Calculated properties

[r2SCAN] Na2HTeSO5F3 (P21/c): CBM effective mass = 2.20 mₑ
[r2SCAN] CsRb2IrH6 (Fm-3m): CBM effective mass = 0.86 mₑ
[r²SCAN+rVV10] RbYBe2Br8 (R-3): CBM effective mass = 3.00 mₑ
[r2SCAN] BaHfSi2O7 (C2): CBM effective mass = 2.30 mₑ